compound	symmetry	functional	result
tetragonal PdS	-	r²SCANh	unit cell volume 276.2 Å³; number of atoms in the cell 16; volume per atom 17.26 Å³
AlZrHf2	Pmm2, no. 25	SevenNet-0 (machine-learned potential)	unit cell volume 84.15 Å³; number of formula units Z 1